Formula  Theory  Unit cell volume [Å³]  Number of atoms in the cell
1T-ferrous chloride  rev-vdW-DF2  60.76  3